DFT results

AgCu3Al4 in Cmmm; r2SCAN meta-GGA; volume of the conventional unit cell (Z = 2): 222.6 Å³
LaMnSi2 in P4/mmm; MACE-MPA-0 (machine-learned potential); volume of the conventional unit cell: 68.33 Å³; number of formula units Z: 1
triclinic Cu₄Ge₂Te₅Se in P1, #1; MACE-MPA-0 (machine-learned potential); volume of the conventional unit cell: 322.4 Å³; number of atoms in the cell: 12
rhombohedral As₂Se₃ in R-3m, #166; PBE+D4; volume of the conventional unit cell (hexagonal axes): 335.8 Å³; number of atoms in the cell: 15